InLa$_3$Sn$_3$ in C2/m was studied in r²SCAN, where its number of electrons in occupied 5p states per In atom equals 2.0, its centre of gravity of the occupied In 5p states with respect to the Fermi energy equals -2.87 eV, its number of electrons in occupied 5s states per Sn atom equals 1.3, its centre of gravity of the occupied Sn 5s states with respect to the Fermi energy equals -7.31 eV, its number of electrons in occupied 5p states per Sn atom equals 2.7 and its centre of gravity of the occupied Sn 5p states with respect to the Fermi energy equals -2.15 eV.

PdTa$_3$ in Pm$\bar{3}$n was studied in r²SCAN, where its λ$_{ep}$ equals 1.130 and its electronic mean free path ℓ at 300 K equals 2.110 nm.

The (010) surface of Ba5GeBr5 in C2/m was studied in r²SCAN, where its E$_{vac}$ − E$_F$ equals 1.61 eV.

Within r²SCAN, Nb2N3 in Pnma is found to have a magnetic moment per atom of 0.00 μ_B/atom.

C$_8$H$_{24}$Cl$_6$N$_2$Re in Fm$\bar{3}$m was studied in r²SCAN+rVV10 shifted to the HSE06 gap, where its E$_{onset}$ (direct absorption, α = 10/μm) equals 4.88 eV, its α at 589 nm (direct transitions only) equals 0.00 per μm and its maximum theoretical PV efficiency for a 0.5-micrometer-thick absorber (direct absorption only) equals 0.0 %.

Within r²SCAN+rVV10, Ba$_6$IrRh in C2/m is found to have a number of electrons in occupied 5p states per Ba atom of 6.0, a centre of gravity of the occupied Ba 5p states with respect to the Fermi energy of -13.96 eV, a number of electrons in occupied 4d states per Rh atom of 9.1, a centre of gravity of the occupied Rh 4d states with respect to the Fermi energy of -1.63 eV, a number of electrons in occupied 5d states per Ir atom of 8.9 and a centre of gravity of the occupied Ir 5d states with respect to the Fermi energy of -1.80 eV.

Ag$_2$Y$_6$Zn in Immm was studied in r²SCAN, where its Ag–Ag nearest-neighbor distance equals 2.69 Å, its shortest Y–Ag distance equals 2.93 Å and its shortest Y–Zn distance equals 3.11 Å.

Within HSE, the Hf$_3$O$_8$Si (0 0 1) surface in I$\bar{4}$2m (2 O termination above HfSi, from the bulk band edges) is found to have a CBM depth below vacuum of 2.46 eV.

Within r²SCAN, Mg$_6$N$_{12}$ScZr$_5$ in P2/m is found to have a ΔH$_f$ of -1.54 eV/atom.

Within r²SCAN+rVV10, AgMnRbSe$_2$ in Cmme is found to have an effective mass of electrons along the crystallographic a axis of 0.56 m₀, an electron effective mass along the b axis of 0.58 m₀ and an electron mass parallel to the c-axis of 0.63 m₀.

PbPt$_2$Sc in Fm$\bar{3}$m was studied in SevenNet-l3i5 (machine-learned potential), where its lowest zone-center optical phonon frequency (negative if imaginary) equals 41.95 cm⁻¹.

Within HSE, GaIn$_2$N$_4$Sc in I4/mmm (P = 8 GPa) is found to have a calculated energy gap of 2.16 eV.

Within r²SCAN, Ba$_2$PtSn$_3$ in Pmm2 is found to have a ΔH$_f$ of -0.80 eV/atom.

Electrons in MgSe$_4$Zn$_3$ in P$\bar{4}$3m was studied in PBEsol on HSE06 bands, where its total DOS mass m$_d$* at T = 300 K equals 0.15 m₀, its effective DOS at 300 K equals 0.15 ×10¹⁹ per cm³, its model-predicted Seebeck coefficient α at a doping level of 1e18 cm⁻³ and T = 300 K equals -220 uV/K, its PF_max (model, 300 K) equals 4.5 μW/(cm K²), its optical dielectric constant equals 5.50 and its low-frequency dielectric constant ε(0) equals 8.6.

LaSc3Cu8 in P3m1 was studied in r²SCAN, where its R at λ = 450 nm equals 45 %, its R at λ = 550 nm equals 56 %, its R at λ = 633 nm equals 61 % and its R at λ = 650 nm equals 62 %.

Within HSE, HfSiTi in P4/nmm is found to have an atomic volume of 17.1 Å³/atom.

Within r²SCAN, B$_4$Ca in P4/mbm is found to have a real relative permittivity (n² − k²) at 633 nm of 5.8 and an imaginary dielectric function ε$_2$(633 nm) of 6.4.

Within r²SCAN, ClNaO$_2$Te in P2$_1$/m is found to have a number of electrons in occupied 2p states per O atom of 5.0 and a band center ε_2p − E$_{VBM}$ of occupied O states of -2.65 eV.

Within r²SCAN+rVV10 with HSE06 band edges, a cubic VN(100) contact on orthorhombic Sc$_2$Te$_3$(001) (remark: this method failed a lab check: a barrier's change between two metals on one substrate) is found to have an n-type SBH of 0.254 eV and a p-type SBH of 0.0746 eV.

Within r²SCAN+D3, a-Ge$_{34}$Si$_{10}$Te$_{16.8}$Se$_{39.2}$ (remark: a learned potential made the glass) is found to have an energy of formation of -0.141 eV/atom.

Within GGA-PBEsol, InPd$_4$Sr in F$\bar{4}$3m is found to have a ΔH$_f$ of -0.50 eV/atom.

Within HSE, Li on Ga's site in wurtzite GaN in P63mc is found to have a zero-phonon line for electron capture in charge state -1 of 2.06 eV, a lattice reorganization energy λ (e⁻ capture, initial q = -1) of 0.65 eV, an average phonon energy ⟨ħω⟩ for electron trapping at a defect of charge -1 of 56 meV, a lower-bound Huang-Rhys factor for capture of an electron by the defect with charge -1 of 11.5, a classical barrier height E$_b$ for radiationless electron capture at defect charge -1 of 0.77 eV and an emission peak energy for radiative electron capture in charge state -1 of 1.41 eV.

Within r²SCAN+rVV10, ZrRuI6 in P31m (at 600 K) is found to have a phonon thermal conductivity (κ$_{ph}$) of 0.64 W m⁻¹ K⁻¹, a lattice contribution to thermal conductivity in the isotopically pure limit of 0.64 W m⁻¹ K⁻¹, a lattice thermal conductivity including grain-boundary scattering (100 nm grains) of 0.56 W m⁻¹ K⁻¹, a phonon thermal diffusivity of 0.56 mm²/s, a C$_V$ per unit volume of 1.14 MJ/(m³ K) and a heat-capacity-weighted anharmonic phonon linewidth as a percentage of frequency of 4.8.

the Pd(001)/VB(101) interface was studied in r²SCAN+rVV10, where its W$_{sep}$ equals 4.29 J m⁻², its work of adhesion (lesser of the work of separation and twice the metal surface energy) equals 4.20 J m⁻², its wetting angle equals 0 degrees and its interface spacing equals 1.55 Å.